DFT results

At the HSE06 hybrid DFT level, tetragonal thallium indium diselenide shows a volume of the unit cell (Z = 4) of 465.8 Å³.

According to r2SCAN+rVV10, AuIn17Se27 in P1 has a volume of the unit cell (Z = 1) of 1184 Å³.

According to r2SCAN meta-GGA, Hf2Nb2CN3 in Cmmm has a volume of the unit cell of 182.6 Å³ and a number of formula units Z of 2.

At the r2SCAN+U level, LiCoScF6 in P-31c shows a volume of the unit cell (Z = 2) of 211.0 Å³.

According to r2SCAN meta-GGA, SrZr2CN2 in P-3m1 has a volume of the unit cell of 84.42 Å³ and a number of formula units Z of 1.

According to r2SCAN meta-GGA, NbRh3Al2 in P-3m1 has a volume of the unit cell of 86.28 Å³ and a number of formula units Z of 1.

At the r2SCAN meta-GGA level, Ni3SnP6 in C2/c shows a volume of the unit cell (Z = 4) of 660.4 Å³.

According to MACE-MPA-0 (machine-learned potential), CaLaIn4 in F-43m has a volume of the unit cell of 664.3 Å³, a number of formula units Z of 4 and a volume per atom of 27.68 Å³.

At the CHGNet 0.3.0 (machine-learned potential) level, NiAs-type chromium monotelluride shows a volume of the unit cell (Z = 2) of 92.80 Å³ and a volume per atom of 23.20 Å³.

According to vdW-DF3-opt2, K2Te5 in C2/m has a volume of the unit cell (Z = 2) of 506.3 Å³ and a volume per atom of 36.16 Å³.

At the DFT (PBEsol) level, La4SbTe2Se in P2/m shows a volume of the unit cell of 252.4 Å³ and a number of formula units Z of 1.

According to r2SCAN+rVV10, Cu6Zn3As4S12 in P1 has a volume of the unit cell (25 atoms) of 470.7 Å³.

According to DFT (PBEsol), Nb4Pt in Fmmm has a volume of the unit cell of 338.6 Å³ and a number of formula units Z of 4.

At the r2SCAN+U level, Li2Ni3Si3O10 in C2/c shows a volume of the unit cell of 735.8 Å³, a number of atoms in the cell of 72 and a volume per atom of 10.22 Å³.

According to PBE+D3, GaAlAs2 in Pmc21 has a volume of the unit cell (8 atoms) of 185.6 Å³.

According to PET-OMat-S (machine-learned potential), RuCuAl4 in R-3m has a volume of the unit cell (hexagonal axes) of 299.1 Å³, a number of atoms in the cell of 18 and a volume per atom of 16.62 Å³.

According to DFT-LDA, 1T-hafnium diselenide in P-3m1 has a volume of the unit cell of 69.41 Å³ and a number of atoms in the cell of 3.

At the DFT-LDA level, KNaLiVTe4 in I-4 shows a volume of the unit cell of 497.8 Å³ and a number of atoms in the cell of 16.

At the r2SCAN+D3(BJ)-ATM level, SnH2Br2 in C2/c shows a volume of the unit cell of 931.8 Å³, a number of formula units Z of 8 and a volume per atom of 23.30 Å³.

According to RPBE, HfAu2 in I4/mmm has a volume of the unit cell (6 atoms) of 115.1 Å³.

At the HSE06 hybrid DFT level, BaCaSi in Pnma shows a volume of the unit cell (Z = 4) of 397.4 Å³.

At the r2SCAN meta-GGA level, CsTaTeO6 in Imma shows a volume of the unit cell (36 atoms) of 550.4 Å³.

According to DFT (PBEsol), copper aluminate in Fd-3m has a volume of the unit cell of 528.9 Å³ and a number of formula units Z of 8.

At the r2SCAN+SOC level, antiperovskite Sr3SnO in Pm-3m shows a volume of the unit cell (5 atoms) of 136.2 Å³.